First-principles data

We ran PET-OMAD-S (machine-learned potential) on Ir₃PtGe₄ (iridium platinum germanide) in P4/mmm and found that its conventional cell volume is 117.1 Å³ and its number of formula units Z is 1.
We ran SevenNet-l3i5 (machine-learned potential) on CdO (cadmium oxide) in P4₂/mnm and found that its conventional cell volume is 143.2 Å³, its number of formula units Z is 4 and its volume per atom is 17.90 Å³.
When InMg in P4/mmm is calculated with r2SCAN, the conventional cell volume (Z = 1) is 45.45 Å³ and the volume per atom is 22.72 Å³.
We ran PBEsol on InGeS in P4/nmm and found that its conventional cell volume (6 atoms) is 123.6 Å³ and its volume per atom is 20.60 Å³.
We ran r2SCAN on Ti₂WRu intermetallic in P4/mmm and found that its conventional cell volume is 60.52 Å³ and its number of atoms in the cell is 4.
When GeAs2S5 in P63/mmc is calculated with r²SCAN+rVV10, the conventional cell volume (Z = 2) is 322.2 Å³.
When YIrGe (yttrium iridium germanide) in P-62m is calculated with r2SCAN, the conventional cell volume (9 atoms) is 165.3 Å³.
When SrSiNb₂O₈ in C2/m is calculated with HSE06, the conventional cell volume (Z = 2) is 349.5 Å³.
We ran PET-MAD-S 1.6 (machine-learned potential) on PbCd5Se5Te in Cm and found that its conventional cell volume is 739.9 Å³ and its number of atoms in the cell is 24.
We ran r2SCAN on BaMg3S4 in Pm and found that its conventional cell volume (Z = 1) is 214.6 Å³ and its volume per atom is 26.83 Å³.
When paraelectric TaLiO₃ is calculated with PBEsol, the conventional cell volume (hexagonal axes) is 318.0 Å³ and the number of atoms in the cell is 30.
When zeta-V₄C₃ is calculated with OFR2, the conventional cell volume (hexagonal axes, 21 atoms) is 203.3 Å³.